Calculated properties

Task: estimate the r2SCAN result for tetragonal Sc4GeTe3 in I4/mmm.
Answer: hull distance 49 meV/atom, cohesive energy of the solid 4.58 eV atom⁻¹, total density of states (TDOS) at EF 0.48 per eV per atom, bare Sommerfeld coefficient 9.04 mJ/(mol K²), theoretical density 5.38 g/cm^3 and E_form (SOC) -1.227 eV atom⁻¹